DFT results

compound & space group & system & theory & remark & result \\
\hline
Hg2SSe & Pmc21 & - & r²SCAN & - & lowest q = 0 optical phonon frequency ν$_{opt}$ (minus sign if imaginary) 16.10 cm^-1 \\
Na$_{4}$AgI$_{5}$ & Immm, orthorhombic & - & HSE & - & lowest q = 0 optical phonon frequency ν$_{opt}$ (minus sign if imaginary) -26.48 cm^-1 \\
Hf$_{4}$Pd & I4/mmm, tetragonal & - & MACE-MPA-0 (machine-learned potential) & - & lowest q = 0 optical phonon frequency ν$_{opt}$ (minus sign if imaginary) 59.71 cm^-1 \\
zircon-type ScVO$_{4}$ & I4$_{1}$/amd, tetragonal & - & r²SCAN & - & lowest q = 0 optical phonon frequency ν$_{opt}$ (minus sign if imaginary) 103.4 cm^-1; mean phonon thermal conductivity κ$_{ph}$ at a temperature of 300 K 4.330 W m⁻¹ K⁻¹; κ$_{ph}$(300 K) perpendicular to the c axis 4.439 W m⁻¹ K⁻¹; lattice thermal conductivity parallel to c (300 K) 4.114 W m⁻¹ K⁻¹; mean κ$_{lat}$ of the monoisotopic crystal at T = 300 K 4.334 W m⁻¹ K⁻¹ \\
Sn$_{3}$SiGe$_{4}$ & Amm2, orthorhombic & +1% (100) biaxial strain, out-of-plane dimension fixed & MACE-MPA-0 (machine-learned potential) & - & lowest q = 0 optical phonon frequency ν$_{opt}$ (minus sign if imaginary) 43.88 cm^-1 \\
Cu$_{3}$P & P6$_{3}$22, hexagonal & - & GGA-PBEsol & - & lowest q = 0 optical phonon frequency ν$_{opt}$ (minus sign if imaginary) -86.67 cm^-1 \\
orthorhombic MgSiN$_{2}$ & Pna2$_{1}$, orthorhombic & +2.25% (100) biaxial strain, out-of-plane dimension fixed & r²SCAN & - & lowest q = 0 optical phonon frequency ν$_{opt}$ (minus sign if imaginary) 220.6 cm^-1; mean electronic dielectric constant ε$_{∞}$ 4.142; long-wavelength refractive index n$_{∞}$ averaged over polarisation directions 2.035 \\
WAs$_{2}$ & C2/m, monoclinic & under biaxial strain of -1.2% in the (010) plane & r²SCAN & - & lowest q = 0 optical phonon frequency ν$_{opt}$ (minus sign if imaginary) 124.9 cm^-1 \\
V$_{2}$AlC MAX phase & - & +1.5% uniaxial deformation along [1$\bar{1}$00] & PET-MAD-S 1.6 (machine-learned potential) & - & lowest q = 0 optical phonon frequency ν$_{opt}$ (minus sign if imaginary) 106.5 cm^-1 \\
Fr$_{3}$LuF$_{6}$ & I4/m, tetragonal & - & PET-MAD-S 1.6+D3(BJ) (machine-learned potential) & - & lowest q = 0 optical phonon frequency ν$_{opt}$ (minus sign if imaginary) 47.20 cm^-1 \\
GeSi$_{3}$ & P2/m, monoclinic & under biaxial strain of -1.5% in the (010) plane & DFT-LDA & - & lowest q = 0 optical phonon frequency ν$_{opt}$ (minus sign if imaginary) 68.49 cm^-1 \\
WNb$_{5}$ & C2/m, monoclinic & - & HSE & - & lowest q = 0 optical phonon frequency ν$_{opt}$ (minus sign if imaginary) 128.1 cm^-1 \\
Ga$_{7}$Ge$_{5}$ & Cm, monoclinic & - & PET-OMAD-S (machine-learned potential) & doubtful & lowest q = 0 optical phonon frequency ν$_{opt}$ (minus sign if imaginary) 24.79 cm^-1 \\
CuSnAsSe & R3m & on the lattice of CuGeAsSe & SevenNet-l3i5 (machine-learned potential) & - & lowest q = 0 optical phonon frequency ν$_{opt}$ (minus sign if imaginary) 24.67 cm^-1 \\
Nb$_{5}$In & P4/mmm, tetragonal & under biaxial strain of +1.2% in the (001) plane & r²SCAN & - & lowest q = 0 optical phonon frequency ν$_{opt}$ (minus sign if imaginary) 87.84 cm^-1 \\
Li$_{2}$SrSe$_{2}$ & P$\bar{3}$m1, trigonal & - & GGA-PBEsol & - & lowest q = 0 optical phonon frequency ν$_{opt}$ (minus sign if imaginary) 101.0 cm^-1; mean electronic dielectric constant ε$_{∞}$ 4.935; long-wavelength refractive index n$_{∞}$ averaged over polarisation directions 2.221; n$_{e}$ − n$_{o}$ -0.006 \\